DFT results

LAK predicts that rocksalt ScN (Fm-3m) has a volume of the conventional unit cell of 93.57 Å³ and a number of formula units Z of 4.
HISS predicts that GaAl3P2Sb2 (Amm2) has a volume of the conventional unit cell of 387.8 Å³, a number of atoms in the cell of 16 and a volume per atom of 24.24 Å³.
PET-OMat-S (machine-learned potential) predicts that Mo2N (P63/mmc) has a volume of the conventional unit cell (Z = 2) of 73.30 Å³.
rVV10 gives GdC2 (I4/mmm) a volume of the conventional unit cell of 89.04 Å³, a number of formula units Z of 2 and a volume per atom of 14.84 Å³.
DFT-PBEsol predicts that Sr₄AgAu₃P₂Sb₂ (Imm2) has a volume of the conventional unit cell (24 atoms) of 600.3 Å³.
DFT-r2SCAN predicts that WO3 (Pm-3m) has a volume of the conventional unit cell of 55.21 Å³ and a number of formula units Z of 1.
DFT-r2SCAN predicts that Mg₄RhPt₂Au (R-3m) has a volume of the conventional unit cell (hexagonal axes) of 375.8 Å³ and a number of atoms in the cell of 24.
r2SCAN+U predicts that ZnFe₂F₆ (P2₁/c) has a volume of the conventional unit cell (18 atoms) of 228.2 Å³.
DFT-r2SCAN predicts that half-Heusler LiAlSi has a volume of the conventional unit cell (Z = 4) of 206.4 Å³.
r2SCAN+rVV10 gives AgAu₃I₄ (C2/m) a volume of the conventional unit cell of 515.4 Å³ and a number of formula units Z of 2.
MS-PBEl gives Zr₂PtAu (P4/mmm) (remark: doubtful: it relaxed to a cell whose proportions differ from the given one's by over 8%) a volume of the conventional unit cell of 75.38 Å³ and a number of atoms in the cell of 4.
DFT-HSE06 gives Rh₅RuAl₆ (Cmmm) a volume of the conventional unit cell of 313.1 Å³ and a number of formula units Z of 2.
DFT-PBEsol gives YInH6O6 (P-6) a volume of the conventional unit cell of 117.2 Å³ and a number of atoms in the cell of 14.
rVV10 predicts that CdI2-type VI₂ (P-3m1) has a volume of the conventional unit cell (Z = 1) of 96.87 Å³.
PET-OMat-S (machine-learned potential) gives PbGe₄S₅ (I4/mmm) a volume of the conventional unit cell (Z = 2) of 446.3 Å³ and a volume per atom of 22.32 Å³.
DFT-PBEsol gives TiNbSi₄ (Pmma) a volume of the conventional unit cell (Z = 2) of 171.5 Å³ and a volume per atom of 14.30 Å³.